When SrAgAl₂ in R3m, rhombohedral is calculated with r2SCAN, the interband ε2 (3 eV) is 11 and the interband ε2 (5 eV) is 4.1.
When Ca4Cu2Au5 in P2/m is calculated with r2SCAN, the interband ε2 (3 eV) is 6.3 and the interband ε2 (5 eV) is 4.8.